First-principles data

According to PBE, BiO<sub>6</sub>Pb<sub>2</sub>Sc (Fm-3m, #225) has a volume of the unit cell (40 atoms) of 585.0 Å³.

According to r2SCAN+U, Fe<sub>2</sub>O<sub>14</sub>Zn<sub>11</sub> (R3m, #160) has a volume of the conventional unit cell (hexagonal axes, Z = 3) of 940.4 Å³ and a volume per atom of 11.61 Å³.